MgO3Se [Pnma] by HSE06 => volume of the unit cell (Z = 4) 228.0 Å³
FeNiSi2 [P21] by LDA => volume of the unit cell 84.01 Å³, number of atoms in the cell 8, volume per atom 10.50 Å³
Ag2AuC6Na3 [C2/m] by optB86b-vdW => volume of the unit cell 434.4 Å³, number of formula units Z 2, volume per atom 18.10 Å³
CoCu6Pt [P-6m2] by HSE06 => volume of the unit cell 100.6 Å³, number of atoms in the cell 8